We ran r2SCAN meta-GGA on orthorhombic Rh2CrSi [Cmcm, No. 63] and found that its V/N is 13.4 Å³/atom.

We ran r2SCAN+D3(BJ) on monoclinic Pd3TaTeSe7 [Pm, No. 6] and found that its V/N is 21.8 Å³/atom.